Simulation summary

Task: estimate the Boltzmann equation in PET-MAD, on a structure that the potential relaxed and DFT didn't result for ZnGa2GeN4 in Pmn21 (temperature: 300, grain: 20).
Answer: mean lattice thermal conductivity in grains of 20 nm at 300 K by the Boltzmann equation in a learned potential 10.13 W/(m K)